trigonal Se1 Te3 Zr2 (P3m1, trigonal)
functional: rVV10
unit cell volume: 363.9 Å³
number of atoms in the cell: 12

trigonal Fe5 Ge1 Si4 (P-3m1, trigonal)
functional: r²SCAN
unit cell volume: 317.4 Å³
number of atoms in the cell: 30